1. orthorhombic Ba3Au9Sn2 (space group Immm): r2SCAN energy above hull 57 meV/atom, cohesive energy 3.66 eV/atom, states at Fermi level 0.32 per eV per atom, unenhanced Sommerfeld coefficient 10.5 mJ/(mol K²), density 11.65 g/cm³, formation energy with spin-orbit coupling -0.544 eV/atom
2. orthorhombic Sc4ZnGa3 (space group Pmm2): r2SCAN energy above hull 44 meV/atom, cohesive energy 3.85 eV/atom, states at Fermi level 0.66 per eV per atom, unenhanced Sommerfeld coefficient 12.40 mJ/(mol K²), density 4.86 g/cm³
3. PtAl with Ni substituted for 2 of the 12 Pt atoms and Bi for 2 of the 12 Al atoms: r2SCAN (remark: it fails the test of stability) volume change on forming from the elements -8.40 %, heat of formation -0.760 eV/atom, energy above competing phases 0.18 eV/atom
4. orthorhombic MoP2 (space group Cmc21): PBEsol+DMFT electronic heat capacity coefficient γ 1.419 mJ/(mol K²)